Computed values

Zn2Cd4Se5Te in P3m1 was studied in r2SCAN meta-GGA, where its conventional cell volume equals 333.3 Å³ and its number of formula units Z equals 1. Within optB86b-vdW, TeSe2 in P-3m1 is found to have a conventional cell volume of 80.79 Å³ and a number of atoms in the cell of 3. Ni3Y4PbO14 in R-3m was studied in r2SCAN+U, where its conventional cell volume (hexagonal axes) equals 756.4 Å³ and its number of formula units Z equals 3. Within DFT (PBEsol), La2Ba2O2Se3 in C2/m is found to have a conventional cell volume of 482.3 Å³ and a number of formula units Z of 2. Cd3Te2Se in Cm was studied in HSE06 hybrid DFT, where its conventional cell volume equals 795.5 Å³ and its number of formula units Z equals 4. ZnCd2S2Se in P3m1 was studied in DFT (PBE), where its conventional cell volume (Z = 1) equals 151.5 Å³. Ce2AgAuSi2 in P3m1 was studied in MACE-MPA-0 (machine-learned potential), where its conventional cell volume (Z = 1) equals 133.0 Å³ and its volume per atom equals 22.17 Å³. Within r2SCAN meta-GGA, CoNi4Be2Bi in P4/nmm is found to have a conventional cell volume of 202.2 Å³ and a number of formula units Z of 2. GaPdCuO4 in Imma was studied in r2SCAN+U, where its conventional cell volume (Z = 4) equals 303.5 Å³. InPd2La2 in P4/mbm was studied in r2SCAN meta-GGA, where its conventional cell volume equals 248.6 Å³ and its number of formula units Z equals 2. C15 Ru2Np was studied in PET-OMat-S (machine-learned potential), where its conventional cell volume equals 415.8 Å³ and its number of formula units Z equals 8. VTiN2 in C2/m was studied in DFT (PBEsol), where its conventional cell volume equals 70.79 Å³, its number of atoms in the cell equals 8 and its volume per atom equals 8.848 Å³.